DFT results

Formula	Method	Interfacial distance [angstrom]
Fe(110) on Ga2O3(11−20) (corundum structure)	r2SCAN+rVV10	1.63
Au(111)/GaN(11−20)	r2SCAN+rVV10	2.15
Y(0001)/LiYF4(112)	r2SCAN+rVV10	2.26
Pt(111)/baddeleyite-type HfO2(−111)	r2SCAN+rVV10	1.66
Pd(001)/brookite-type TiO2(110)	r2SCAN+rVV10	1.86